Task: estimate the r2SCAN result for Pd8ZnAs2 (space group Cm).
Answer: electric field gradient V_zz at Zn 4.72 ×10²¹ V/m², EFG asymmetry parameter η at the Zn site 0.15, size of the Zn NMR quadrupolar coupling C_Q 13.9 MHz, highest ν_NQR(Zn) 4.16 MHz, electric field gradient V_zz at As -4.30 ×10²¹ V/m² and EFG asymmetry parameter η at the As site 0.80

Task: estimate the r²SCAN+rVV10 result for Li₃(NH₃)₁₂AsSe₄ (space group I4̄3m, No. 217).
Answer: electric field gradient V_zz at Li 0.114 ×10²¹ V/m², EFG asymmetry parameter η at the Li site 0.00, size of the Li NMR quadrupolar coupling C_Q 0.110 MHz, highest ν_NQR(Li) 0.055 MHz, electric field gradient V_zz at As 0.00 ×10²¹ V/m² and electric field gradient V_zz at N -7.24 ×10²¹ V/m²

Q: What does r2SCAN give for Th₂Rh₅Ge₂ (space group P4/mmm, No. 123)?
A: The electric field gradient V_zz at Ge is 7.23 ×10²¹ V/m², the EFG asymmetry parameter η at the Ge site is 0.00, the size of the Ge NMR quadrupolar coupling C_Q is 34.3 MHz and the highest ν_NQR(Ge) is 5.71 MHz.

Q: What does r2SCAN give for NbW2Mo3 (space group Cmmm)?
A: The electric field gradient V_zz at Nb is 1.76 ×10²¹ V/m², the EFG asymmetry parameter η at the Nb site is 0.03, the size of the Nb NMR quadrupolar coupling C_Q is 13.6 MHz, the highest ν_NQR(Nb) is 2.27 MHz, the electric field gradient V_zz at W is -1.99 ×10²¹ V/m² and the EFG asymmetry parameter η at the W site is 0.19.

Task: estimate the r2SCAN result for SmCuP₂ (space group I4/mmm, No. 139).
Answer: electric field gradient V_zz at Cu 0.85 ×10²¹ V/m², EFG asymmetry parameter η at the Cu site 0.00, size of the Cu NMR quadrupolar coupling C_Q 4.52 MHz and highest ν_NQR(Cu) 2.26 MHz

Q: What does r²SCAN+rVV10 give for Sn₂PoS₆ (space group P3̄1m, No. 162)?
A: The electric field gradient V_zz at Sn is 1.19 ×10²¹ V/m², the EFG asymmetry parameter η at the Sn site is 0.00, the electric field gradient V_zz at Po is -1.19 ×10²¹ V/m², the EFG asymmetry parameter η at the Po site is 0.00, the electric field gradient V_zz at S is -4.59 ×10²¹ V/m² and the EFG asymmetry parameter η at the S site is 0.47.

Q: What does r2SCAN give for MnPd₅Au₂ (space group Pbam, No. 55)?
A: The electric field gradient V_zz at Mn is 0.53 ×10²¹ V/m², the EFG asymmetry parameter η at the Mn site is 0.72, the size of the Mn NMR quadrupolar coupling C_Q is 4.22 MHz and the highest ν_NQR(Mn) is 1.17 MHz.

Task: estimate the r2SCAN result for NiGaS₂ (space group R3m, No. 160).
Answer: electric field gradient V_zz at Ni -3.16 ×10²¹ V/m², EFG asymmetry parameter η at the Ni site 0.00, size of the Ni NMR quadrupolar coupling C_Q 12.4 MHz, highest ν_NQR(Ni) 6.20 MHz, electric field gradient V_zz at Ga -6.09 ×10²¹ V/m² and EFG asymmetry parameter η at the Ga site 0.00

Q: What does r2SCAN give for Ba₈PdPt₄ (space group Cm, No. 8)?
A: The electric field gradient V_zz at Pd is 4.26 ×10²¹ V/m², the EFG asymmetry parameter η at the Pd site is 0.10, the size of the Pd NMR quadrupolar coupling C_Q is 68.0 MHz and the highest ν_NQR(Pd) is 20.4 MHz.

Q: What does r2SCAN give for KNa₂AlH₆ (space group R3, No. 146)?
A: The electric field gradient V_zz at K is 2.73 ×10²¹ V/m², the EFG asymmetry parameter η at the K site is 0.00, the size of the K NMR quadrupolar coupling C_Q is 3.98 MHz, the highest ν_NQR(K) is 1.99 MHz, the electric field gradient V_zz at Al is -0.02 ×10²¹ V/m² and the EFG asymmetry parameter η at the Al site is 0.00.

Task: estimate the r2SCAN result for SrCaZn2Si2 (space group P-3m1).
Answer: electric field gradient V_zz at Si -0.26 ×10²¹ V/m² and EFG asymmetry parameter η at the Si site 0.00

Task: estimate the r2SCAN result for Ag4In3Sn2 (space group C2/m).
Answer: electric field gradient V_zz at Sn -7.01 ×10²¹ V/m² and EFG asymmetry parameter η at the Sn site 0.33

Q: What does r2SCAN give for PdAu2Sn2Sb2 (space group C2/m)?
A: The electric field gradient V_zz at Pd is -3.13 ×10²¹ V/m², the size of the Pd NMR quadrupolar coupling C_Q is 50.0 MHz, the highest ν_NQR(Pd) is 14.9 MHz, the electric field gradient V_zz at Sn is 15.7 ×10²¹ V/m² and the EFG asymmetry parameter η at the Sn site is 0.12.

Q: What does r2SCAN give for Sc₂MgHfRh₄ (space group R3̄m, No. 166)?
A: The electric field gradient V_zz at Sc is 0.18 ×10²¹ V/m², the EFG asymmetry parameter η at the Sc site is 0.00, the size of the Sc NMR quadrupolar coupling C_Q is 0.952 MHz, the highest ν_NQR(Sc) is 0.204 MHz, the electric field gradient V_zz at Mg is 0.07 ×10²¹ V/m² and the EFG asymmetry parameter η at the Mg site is 0.00.

Q: What does r2SCAN give for LaPd₄Ga₈ (space group I4/mmm, No. 139)?
A: The electric field gradient V_zz at La is 6.88 ×10²¹ V/m², the EFG asymmetry parameter η at the La site is 0.00, the size of the La NMR quadrupolar coupling C_Q is 34.3 MHz, the highest ν_NQR(La) is 7.34 MHz, the electric field gradient V_zz at Pd is -3.67 ×10²¹ V/m² and the EFG asymmetry parameter η at the Pd site is 0.18.

Task: estimate the r²SCAN+rVV10 result for SrPTe3 (space group P21/c).
Answer: electric field gradient V_zz at Sr 1.62 ×10²¹ V/m², EFG asymmetry parameter η at the Sr site 0.89, size of the Sr NMR quadrupolar coupling C_Q 12.0 MHz, highest ν_NQR(Sr) 1.86 MHz, electric field gradient V_zz at P 1.54 ×10²¹ V/m² and EFG asymmetry parameter η at the P site 0.06

Task: estimate the r2SCAN result for TiAgIn (space group Cmcm, No. 63).
Answer: electric field gradient V_zz at Ti -1.88 ×10²¹ V/m², EFG asymmetry parameter η at the Ti site 0.93, size of the Ti NMR quadrupolar coupling C_Q 11.2 MHz, highest ν_NQR(Ti) 2.18 MHz, electric field gradient V_zz at Ag 1.20 ×10²¹ V/m² and EFG asymmetry parameter η at the Ag site 0.84

Q: What does r2SCAN give for LaCoSi₃ (space group I4mm, No. 107)?
A: The electric field gradient V_zz at La is 3.31 ×10²¹ V/m², the EFG asymmetry parameter η at the La site is 0.00, the size of the La NMR quadrupolar coupling C_Q is 16.5 MHz, the highest ν_NQR(La) is 3.54 MHz, the electric field gradient V_zz at Co is -2.22 ×10²¹ V/m² and the EFG asymmetry parameter η at the Co site is 0.00.

Task: estimate the r2SCAN result for YNi2Sn3 (space group I4/mmm).
Answer: electric field gradient V_zz at Y 0.58 ×10²¹ V/m² and EFG asymmetry parameter η at the Y site 0.00

Q: What does r2SCAN give for Ba₃MgZn₃ (space group Cmcm, No. 63)?
A: The electric field gradient V_zz at Mg is -1.48 ×10²¹ V/m², the EFG asymmetry parameter η at the Mg site is 0.60, the size of the Mg NMR quadrupolar coupling C_Q is 7.10 MHz and the highest ν_NQR(Mg) is 2.01 MHz.

Q: What does r2SCAN give for Zr₂MoRu₅B₂ (space group P4/mbm, No. 127)?
A: The electric field gradient V_zz at Zr is -3.12 ×10²¹ V/m², the EFG asymmetry parameter η at the Zr site is 0.65, the size of the Zr NMR quadrupolar coupling C_Q is 13.3 MHz, the highest ν_NQR(Zr) is 3.73 MHz, the electric field gradient V_zz at Mo is -0.39 ×10²¹ V/m² and the EFG asymmetry parameter η at the Mo site is 0.00.

Q: What does r2SCAN give for AgIn₅Ga (space group C2/c, No. 15)?
A: The electric field gradient V_zz at Ag is 1.23 ×10²¹ V/m², the EFG asymmetry parameter η at the Ag site is 0.56, the electric field gradient V_zz at Ga is 6.76 ×10²¹ V/m², the EFG asymmetry parameter η at the Ga site is 0.38, the size of the Ga NMR quadrupolar coupling C_Q is 28.0 MHz and the highest ν_NQR(Ga) is 14.3 MHz.

Q: What does r2SCAN give for Rb₂Cd₃ScF₁₂ (space group R3̄m, No. 166)?
A: The electric field gradient V_zz at Sc is 0.80 ×10²¹ V/m², the EFG asymmetry parameter η at the Sc site is 0.00, the size of the Sc NMR quadrupolar coupling C_Q is 4.27 MHz and the highest ν_NQR(Sc) is 0.916 MHz.

Q: What does r2SCAN give for La₃Ni₇Cu₂ (space group R3̄m, No. 166)?
A: The electric field gradient V_zz at Cu is -5.48 ×10²¹ V/m², the EFG asymmetry parameter η at the Cu site is 0.00, the size of the Cu NMR quadrupolar coupling C_Q is 29.2 MHz and the highest ν_NQR(Cu) is 14.6 MHz.

Task: estimate the r2SCAN result for LaAu₄Al₄ (space group P4₂/nmc, No. 137).
Answer: electric field gradient V_zz at La -7.45 ×10²¹ V/m², EFG asymmetry parameter η at the La site 0.00, size of the La NMR quadrupolar coupling C_Q 37.1 MHz, highest ν_NQR(La) 7.95 MHz, electric field gradient V_zz at Al 0.85 ×10²¹ V/m² and EFG asymmetry parameter η at the Al site 0.15

Q: What does r2SCAN give for CmIr2 (space group Fd-3m)?
A: The Cm EFG Vzz is 0.00 ×10²¹ V/m².

Task: estimate the r2SCAN result for CaZr(SO₄)₃ (space group R3c, No. 161).
Answer: electric field gradient V_zz at Ca 1.52 ×10²¹ V/m², EFG asymmetry parameter η at the Ca site 0.00, size of the Ca NMR quadrupolar coupling C_Q 1.50 MHz, highest ν_NQR(Ca) 0.322 MHz, electric field gradient V_zz at Zr -1.07 ×10²¹ V/m² and EFG asymmetry parameter η at the Zr site 0.00

Q: What does r2SCAN give for Ni₉Cu₂Ga (space group P4/mmm, No. 123)?
A: The electric field gradient V_zz at Cu is 0.02 ×10²¹ V/m², the electric field gradient V_zz at Ga is -0.48 ×10²¹ V/m², the EFG asymmetry parameter η at the Ga site is 0.00, the size of the Ga NMR quadrupolar coupling C_Q is 1.97 MHz and the highest ν_NQR(Ga) is 0.986 MHz.

Task: estimate the r2SCAN result for Ba₃Mg₂In₉ (space group Immm, No. 71).
Answer: electric field gradient V_zz at Mg 0.28 ×10²¹ V/m², EFG asymmetry parameter η at the Mg site 0.55, size of the Mg NMR quadrupolar coupling C_Q 1.37 MHz and highest ν_NQR(Mg) 0.390 MHz

Q: What does r2SCAN give for CaNb₂O₆ (calcium metaniobate) (space group Pbam, No. 55)?
A: The electric field gradient V_zz at Ca is 5.10 ×10²¹ V/m², the EFG asymmetry parameter η at the Ca site is 0.06, the size of the Ca NMR quadrupolar coupling C_Q is 5.03 MHz, the highest ν_NQR(Ca) is 1.08 MHz, the electric field gradient V_zz at Nb is 5.37 ×10²¹ V/m² and the EFG asymmetry parameter η at the Nb site is 0.80.

Task: estimate the r²SCAN+rVV10 result for C₆H₂₄I₂N₄O₂ (space group P2₁/c, No. 14).
Answer: electric field gradient V_zz at O -12.9 ×10²¹ V/m², EFG asymmetry parameter η at the O site 0.87, size of the O NMR quadrupolar coupling C_Q 7.98 MHz, highest ν_NQR(O) 2.16 MHz, electric field gradient V_zz at I -9.31 ×10²¹ V/m² and EFG asymmetry parameter η at the I site 0.56

Q: What does r2SCAN give for Hf₃TaRh₂ (space group P4/mmm, No. 123)?
A: The electric field gradient V_zz at Ta is 28.3 ×10²¹ V/m², the EFG asymmetry parameter η at the Ta site is 0.00, the size of the Ta NMR quadrupolar coupling C_Q is 2172 MHz, the highest ν_NQR(Ta) is 465 MHz, the electric field gradient V_zz at Rh is -5.38 ×10²¹ V/m² and the EFG asymmetry parameter η at the Rh site is 0.00.